Simulation summary

[PBEsol] Mo7Ru [Im-3m], on the lattice of V7Ru: bulk modulus = 523 GPa
[r2SCAN] RbTl(SH)2 [I4/m]: energy above hull = 4 meV/atom, cohesive energy = 2.84 eV/atom, density = 4.42 g/cm³, formation energy with spin-orbit coupling = -0.580 eV/atom
[r2SCAN] Sc2Cu2Zn3 [C2/m]: elastic constant (C46) = -0.3 GPa
[PBEsol] Ag4Cu [I4/mmm]: lowest optical phonon at the zone centre (negative if imaginary) = 71.74 cm⁻¹
[r2SCAN with HSE06 band edges] Zn3GaAlSe6 [R3], Mg(Al) center (remark: further charges may be stable): emission width at 300 K (electron capture at charge 0) = 0.38 eV
[the study of adsorption in HSE06 (starting from r2SCAN's structures)] Ca2BeZn3P4 [P-3m1], (02-21) surface plane: adsorption energy of CO by HSE06 = -0.45 eV
[HSE06] NaTlO2 [I41/amd], (101) surface, 8.5 Å film: computed band gap = 2.13 eV
[r2SCAN] BaPd9Ge2 [I41/amd]: interband ε2 (0.5 eV) = 79, interband ε2 (0.75 eV) = 53, interband ε2 (1 eV) = 36, interband ε2 (1.25 eV) = 27, interband ε2 (1.5 eV) = 31, interband ε2 (2 eV) = 22
[HSE06 + spin-orbit coupling] Al0.125Ga0.875As0.9375P0.0625/In0.5Al0.3125Ga0.1875P heterojunction, (001) orientation, at the in-plane lattice constant of In0.4375Al0.5625P: electron barrier from the first layer into the second = 0.131 eV, hole barrier from the first layer into the second = 0.570 eV, computed first layer's gap = 1.50 eV, computed second layer's gap = 2.20 eV
[r2SCAN] NdNi2Si2 [I4/mmm], (101) surface plane, top layer a half-occupied layer of Nd, then Ni: work function = 3.06 eV
[strained cells' stresses (r2SCAN)] Li2ZnSiTe4 [I-42m]: longitudinal modulus, as AMSET was given it = 51 GPa
[r2SCAN] Heusler ScPd2In [Fm-3m], (111) surface, ending in half a plane of Pd over In: work function = 4.24 eV
[r2SCAN] AuO [P42/mmc]: lowest optical phonon at the zone centre (negative if imaginary) = 104.8 cm⁻¹
[r2SCAN] Mg3Pd3Au2 [Pmmm]: states at the Fermi level = 0.22 per eV per atom
[DD-r2SCANH] CS2 [Cmce], at 2 GPa: onset of strong absorption (10 per μm) = 4.702 eV, reflectance at 589 nm = 14.74 %, refractive index at 589 nm = 2.246, extinction coefficient at 589 nm = 0.000, refractive index at 193 nm = 1.216, extinction coefficient at 193 nm = 2.252
[r2SCAN with HSE06 band edges] BiGa2S4 [P4/nnc], Cl(S) center (remark: further charges may be stable): transition level above valence band (+1/-1) = 2.25 eV, transition level below conduction band (+1/-1) = 1.05 eV
[r2SCAN] SrAu2In [P63/mmc]: width of hyperbolic range = 0.00 eV, mean interband ε2 from 800 to 2500 nm = 26
[r2SCAN+D3(BJ)] Ca4Ag2Ga [R-3m], (10-11) surface plane, 13.1 Å film: density of states within about 0.2 eV of the Fermi level = 0.529 states/eV per atom
[r2SCAN] Mg2Pd3Au3 [Pmmm]: states at the Fermi level = 0.21 per eV per atom
[PET-OMAD-S (machine-learned potential)] CdZn2SSe2 [I-4m2] (remark: without LO-TO splitting): highest zone-center phonon frequency = 283 cm⁻¹
[HSE06] ErYMgS4 [Imma] (remark: 4f levels left out): computed least direct gap = 2.78 eV
[HSE06] Ba3SrCo4O12 [Pmm2]: computed band gap = 2.80 eV
[r2SCAN] InGaZnO4 [P2/m], Al on Ga's site next to a vacancy of Ga, an ordered alloy (remark: Al_Ga–v_Ga can rearrange into a lower defect; v_Ga(-2) can rearrange into a lower defect; v_Ga can rearrange into a lower defect): binding energy (positive if they attract) (Al_Ga(0) + v_Ga(-2) → Al_Ga–v_Ga(-2)) = 0.03 eV
[r2SCAN+rVV10] AgBi5Se8 [F-43m]: bulk over shear modulus = 7.92, longitudinal sound speed = 2.97 km/s, transverse sound speed = 0.98 km/s, mean sound speed = 1.11 km/s, Debye temperature = 105 K, minimum lattice thermal conductivity = 0.28 W/(m K)
[PBEsol] W4TiC5 [P-6m2]: volume = 10.3 Å³ per atom
[r2SCAN] BaB2S4 [Cc], neutral Va(S) center, site 4a at 0.48 0.14 0.4, S-rich: unrelaxed formation energy = 4.37 eV, change of net moment = 0.0 μB
[r2SCAN] TiNi5 [Cmmm], -0.75% biaxial strain in the (001) plane: computed band gap = 0.00 eV
[HSE06] SrB2C2 [I4/mcm]: computed smallest direct gap = 1.409 eV
[r2SCAN] Ag2Zn8Al3 [P2/m]: colour CIELAB (L*) = 90, colour CIELAB (a*) = 0.00, colour CIELAB (b*) = -3, colour CIELAB (C*) = 3
[r2SCAN] Ge2Sn2STe3 [Pmmm]: volume = 27.6 Å³ per atom
[r2SCAN+rVV10 with HSE06 band edges] Pt(110) contact to 1L h-BN: electron barrier = 2.875 eV, hole barrier = 2.745 eV
[r2SCAN+U] Y4MgCr3O12 [P-1]: elastic constant (C24) = -0.7 GPa, elastic constant (C25) = -2.0 GPa, elastic constant (C26) = -0.7 GPa, elastic constant (C34) = 2.9 GPa, elastic constant (C35) = 5.2 GPa, elastic constant (C36) = -0.3 GPa